Simulation summary

* La2CuZn2 (space group C2/m): r²SCAN (remark: metallic, and in good metals electrons carry most of the heat) bulk/shear modulus ratio 3.09, longitudinal wave speed cL 3.32 km s⁻¹, transverse acoustic velocity 1.58 km s⁻¹, average sound velocity 1.78 km s⁻¹, Debye temperature θD 186 K, minimum lattice thermal conductivity 0.44 W/(m K)
* NiAuO2 (space group P63/mmc): r²SCAN+U (remark: metallic, and in good metals electrons carry most of the heat) bulk/shear modulus ratio 3.44, longitudinal wave speed cL 4.78 km s⁻¹, transverse acoustic velocity 2.19 km s⁻¹, average sound velocity 2.47 km s⁻¹, Debye temperature θD 325 K, minimum lattice thermal conductivity 1.0 W/(m K)
* YBi2TaO8 (space group Cmmm): r²SCAN mean net atomic charge of Y from Bader analysis 2.29 e, mean net atomic charge of Bi from Bader analysis 2.28 e, mean net atomic charge of Ta from Bader analysis 3.02 e, mean net atomic charge of O from Bader analysis -1.23 e
* SiNO glass (atomic ratio Si:N:O = 40:40:20), Ta_{Si} center, avg. over sites: HSE (remark: this method failed its lab check in oxides; a learned potential made the glass) effective Hubbard U in charge state 0 0.91 eV
* CdTe, nearest-neighbor Ga_{Cd}–V_{Te} pair: HSE metastable (3+/2+) CTL above the VBM 0.57 eV, metastable (3+/2+) CTL below the CBM 0.95 eV, metastable (2+/1+) CTL above the VBM 0.34 eV, metastable (2+/1+) CTL below the CBM 1.17 eV, metastable acceptor ionization energy (0/1-) 1.01 eV, metastable (0/1-) CTL below the CBM 0.51 eV
* Li2BeSiS4 (space group I-4): DD-r²SCANH smallest vertical gap relative to the band gap Eg, both from DD-r2SCANH 0.00 eV
* (0001)-oriented Sc2ZrO surface (space group P6_3/mmc), terminated by half a plane of O, with Sc beneath: r²SCAN WF 3.9 eV
* Ta2Fe3Ir (space group P6_3/mmc): r²SCAN + spin-orbit coupling MCA constant -8.08 MJ/m³, MAE -1.4 meV per magnetic atom
* Al0.3125Ga0.6875P/AlP on GaP(001): HSE06 + spin-orbit coupling conduction band offset of AlP with respect to Al0.3125Ga0.6875P -0.428 eV, valence band offset of Al0.3125Ga0.6875P with respect to AlP 0.415 eV, calculated energy gap of Al0.3125Ga0.6875P 2.218 eV, calculated energy gap of AlP 2.204 eV
* CaSn2O5 (space group Pbam): r²SCAN shear modulus μ 53 GPa, Young's modulus 138 GPa
* Y3Ge4 (001)/Sr2Si (001) contact: r²SCAN+rVV10 with HSE06 band edges (remark: this method failed a lab check: a barrier's change between two metals on one substrate) Schottky barrier Φn 0.534 eV, Schottky barrier Φp 0.258 eV
* As–Te–S glass (7 at.% As, 20 at.% Te and 73 at.% S): r²SCAN+rVV10 (remark: a learned potential made the glass) cv (harmonic, 100 K) 0.273 J/g·K, cv (harmonic, 150 K) 0.338 J/g·K, cv (harmonic, 200 K) 0.377 J/g·K, cv (harmonic, 250 K) 0.401 J/g·K, cv (harmonic, 300 K) 0.417 J/g·K, cv (harmonic, 400 K) 0.434 J/g·K
* DyMn6Sn6 (space group P6/mmm): r²SCAN n(Sn 5p) per atom summed over filled states 3.0, EF-referenced center of mass of the occupied Sn 5p partial DOS -3.24 eV
* Li2CdGeSe2Te2 (space group Fmm2): r²SCAN lowest optical-branch frequency at the BZ center (negative for an imaginary mode) 43.35 cm-1
* Ta2WFe (space group P4/mmm): r²SCAN (remark: metallic, and in good metals electrons carry most of the heat) bulk/shear modulus ratio 2.84, longitudinal wave speed cL 4.55 km s⁻¹, transverse acoustic velocity 2.23 km s⁻¹, average sound velocity 2.50 km s⁻¹, Debye temperature θD 297 K, minimum lattice thermal conductivity 0.80 W/(m K)
* CrTaO4 (space group Pmc2_1): r²SCAN+U (remark: the magnetic order is undecided) net magnetization 0.5 μB/atom